DFT results

β-RbCrCl3 in C2/m, no. 12 was studied in mBJ (remark: other calculations of this phase find no net moment), where its net magnetic moment equals 4.0 μB/formula unit.
LaNiO6Cl in P312, no. 149 was studied in DFT-HSE06 (remark: not the ground state), where its net magnetic moment equals 2.00 μB/formula unit.